{"compound": "TaAsO5", "space_group": "C2", "method": "r2SCAN, harmonic, at constant volume", "C_v (r2SCAN, harmonic, T = 298 K) [J/(mol K)]": 126.0}
{"compound": "orthorhombic Na2Sn3O7", "space_group": "Pnma", "method": "r2SCAN, harmonic, at constant volume", "C_v (r2SCAN, harmonic, T = 298 K) [J/(mol K)]": 234}
{"compound": "Sc8Ti10N21", "space_group": "C2/m", "method": "r2SCAN, harmonic, at constant volume", "C_v (r2SCAN, harmonic, T = 298 K) [J/(mol K)]": 714}
{"compound": "orthorhombic MnCoB3", "space_group": "Cmcm", "method": "r2SCAN, harmonic, at constant volume", "C_v (r2SCAN, harmonic, T = 298 K) [J/(mol K)]": 83.5}
{"compound": "orthorhombic Sr2Au2Sn", "space_group": "Immm", "method": "r2SCAN, harmonic, at constant volume", "C_v (r2SCAN, harmonic, T = 298 K) [J/(mol K)]": 123.0}
{"compound": "monoclinic Zr5O2N", "space_group": "C2/c", "method": "r2SCAN, harmonic, at constant volume", "C_v (r2SCAN, harmonic, T = 298 K) [J/(mol K)]": 171.2}
{"compound": "tetragonal LaPd2B2C", "space_group": "I4/mmm", "method": "r2SCAN, harmonic, at constant volume", "C_v (r2SCAN, harmonic, T = 298 K) [J/(mol K)]": 120.0}
{"compound": "monoclinic calcium metaborate (CaB2O4)", "space_group": "P21/c", "method": "r2SCAN, harmonic, at constant volume", "C_v (r2SCAN, harmonic, T = 298 K) [J/(mol K)]": 96.6, "observed": "CaB2O4 (Pbcn): heat capacity = 103.98 J/(mol K) (single crystal, 298 K)"}